* rhombohedral ordered Cd₀.₄Hg₀.₆Se in R3m, No. 160: Stillinger-Weber (force field) V/N 28.0 Å3/atom
* tetragonal Cs₂US₄ in I4/mmm, No. 139: HSE06 computed direct band gap 1.40 eV, bandgap calculated with spin–orbit coupling (SOC) 1.01 eV, computed direct band gap with SOC 1.01 eV
* monoclinic VTeS in C2/m, No. 12: r2SCAN+rVV10 mean Bader effective charge QB of V 1.34 e, mean Bader effective charge QB of Te -0.42 e, mean Bader effective charge QB of S -0.93 e
* CaGeO₃ perovskite in Pnma, No. 62, Ca on the Ge site (Ca_Ge): DD-RSH-CAM (remark: further charges may be stable) (−/2−) defect level above the top of the valence band 2.07 eV, (−/2−) defect level below the bottom of the conduction band 3.10 eV
* orthorhombic LaPd₅In₂ in Immm, No. 71: r2SCAN magnitude of CQ(In) 390 MHz, maximum indium nuclear quadrupole resonance (NQR) frequency 65.0 MHz
* tetragonal Mg₁₂PtIn₃ in P4/mmm, No. 123: r2SCAN 5d-projected local density of states at the Fermi level per eV per platinum atom 0.16, 5s-projected local density of states at the Fermi level per eV per indium atom 0.057, 5p-projected local density of states at the Fermi level per eV per indium atom 0.70
* inverse spinel CuGa2O4 in Imma: r2SCAN root-mean-square displacement of copper atoms along a at 298 K 0.064 angstrom, rms displacement of Cu along the b axis at 298 K 0.063 angstrom, root-mean-square displacement of copper along the c axis at 298 K 0.077 angstrom, root-mean-square displacement of gallium atoms along a at 298 K 0.062 angstrom, rms displacement of Ga along the b axis at 298 K 0.059 angstrom, root-mean-square displacement of gallium along the c axis at 298 K 0.065 angstrom
* Pb3O4 in Pbam, at 300 K: r2SCAN cubic anharmonicity of the forces at classical thermal amplitudes as a percentage of the harmonic term 17, percent of heat-carrying phonon scattering due to four-phonon processes 17, percentage contribution of tunneling to thermal conductivity 15